{"formula": "Zn₆LaSr₅", "sg": "Cmmm, no. 65", "xc": "r2SCAN", "La 5d PDOS per atom integrated over occupied states": 3.2, "occupied La 5d band centre relative to E_F [eV]": -1.47, "La 4f PDOS per atom integrated over occupied states": 0.2, "occupied La 4f band centre relative to E_F [eV]": -0.69, "Zn 3d PDOS per atom integrated over occupied states": 10, "occupied Zn 3d band centre relative to E_F [eV]": -7.19}
{"formula": "Na₂Cu₂P₂O₇F₂", "sg": "C2/c, no. 15", "xc": "r2SCAN+U", "Cu 3d PDOS per atom integrated over occupied states": 9.1, "centre of gravity of the occupied Cu 3d states with respect to the top of the valence band [eV]": -3.02, "P 3p PDOS per atom integrated over occupied states": 1.1, "centre of gravity of the occupied P 3p states with respect to the top of the valence band [eV]": -5.52, "O 2p PDOS per atom integrated over occupied states": 5.1, "centre of gravity of the occupied O 2p states with respect to the top of the valence band [eV]": -3.22}
{"formula": "Ga₂Ir₃La", "sg": "P6/mmm, no. 191", "xc": "r2SCAN", "Ga 4s PDOS per atom integrated over occupied states": 1.1, "occupied Ga 4s band centre relative to E_F [eV]": -7.49, "Ga 4p PDOS per atom integrated over occupied states": 2.2, "occupied Ga 4p band centre relative to E_F [eV]": -3.95}
{"formula": "Y2Pt4CuAs3", "sg": "P-4m2", "xc": "r2SCAN", "As 4s PDOS per atom integrated over occupied states": 1.6, "occupied As 4s band centre relative to E_F [eV]": -12.46, "As 4p PDOS per atom integrated over occupied states": 3.6, "occupied As 4p band centre relative to E_F [eV]": -4.97}
{"formula": "Al₃Nd₂Ge₄", "sg": "Cmce, no. 64", "xc": "r2SCAN", "Ge 4p PDOS per atom integrated over occupied states": 2.9, "occupied Ge 4p band centre relative to E_F [eV]": -3.34}
{"formula": "Al2TiCl8", "sg": "P21/c", "xc": "r2SCAN+U+rVV10", "Al 3p PDOS per atom integrated over occupied states": 1.4, "Ti 3d PDOS per atom integrated over occupied states": 2.6, "centre of gravity of the occupied Ti 3d states with respect to the top of the valence band [eV]": -1.14, "Cl 3p PDOS per atom integrated over occupied states": 5.4, "centre of gravity of the occupied Cl 3p states with respect to the top of the valence band [eV]": -3.96}
{"formula": "TiHfAs₂", "sg": "P6₃mc, no. 186", "xc": "r2SCAN", "Hf 5d PDOS per atom integrated over occupied states": 3.1, "Ti 3d PDOS per atom integrated over occupied states": 2.9, "occupied Ti 3d band centre relative to E_F [eV]": -2.50, "As 4s PDOS per atom integrated over occupied states": 1.5, "occupied As 4s band centre relative to E_F [eV]": -11.88, "As 4p PDOS per atom integrated over occupied states": 3.8}
{"formula": "Ca3BiP", "sg": "Pm-3m", "xc": "r2SCAN+rVV10", "Bi 6s PDOS per atom integrated over occupied states": 1.9, "centre of gravity of the occupied Bi 6s states with respect to the top of the valence band [eV]": -9.96, "Bi 6p PDOS per atom integrated over occupied states": 4.8, "centre of gravity of the occupied Bi 6p states with respect to the top of the valence band [eV]": -1.41, "P 3p PDOS per atom integrated over occupied states": 5.0, "centre of gravity of the occupied P 3p states with respect to the top of the valence band [eV]": -2.42}
{"formula": "Pd₃NiZrHf₂As₄", "sg": "Pm, no. 6", "xc": "r2SCAN", "Pd 4d PDOS per atom integrated over occupied states": 9.2, "occupied Pd 4d band centre relative to E_F [eV]": -3.90, "As 4s PDOS per atom integrated over occupied states": 1.5, "occupied As 4s band centre relative to E_F [eV]": -12.12, "As 4p PDOS per atom integrated over occupied states": 3.7, "occupied As 4p band centre relative to E_F [eV]": -4.26}
{"formula": "Co₈TaZrHf₂", "sg": "R3m, no. 160", "xc": "r2SCAN", "Hf 5d PDOS per atom integrated over occupied states": 3.2, "occupied Hf 5d band centre relative to E_F [eV]": -2.83, "Zr 4d PDOS per atom integrated over occupied states": 3.2, "occupied Zr 4d band centre relative to E_F [eV]": -2.76, "Ta 5d PDOS per atom integrated over occupied states": 4.1, "occupied Ta 5d band centre relative to E_F [eV]": -2.63}
{"formula": "NpHgGeI₆", "sg": "P312, no. 149", "xc": "r2SCAN+rVV10", "Hg 5d PDOS per atom integrated over occupied states": 10, "centre of gravity of the occupied Hg 5d states with respect to the top of the valence band [eV]": -5.16, "Np 6d PDOS per atom integrated over occupied states": 2.3, "Np 5f PDOS per atom integrated over occupied states": 4.0, "centre of gravity of the occupied Np 5f states with respect to the top of the valence band [eV]": -1.71, "Ge 4s PDOS per atom integrated over occupied states": 2.0}
{"formula": "La2YbRhO6", "sg": "P21/c", "xc": "r2SCAN", "La 5d PDOS per atom integrated over occupied states": 1.1, "centre of gravity of the occupied La 5d states with respect to the top of the valence band [eV]": -3.79, "La 4f PDOS per atom integrated over occupied states": 0.2, "centre of gravity of the occupied La 4f states with respect to the top of the valence band [eV]": -2.75, "Yb 5d PDOS per atom integrated over occupied states": 1.2, "centre of gravity of the occupied Yb 5d states with respect to the top of the valence band [eV]": -3.86}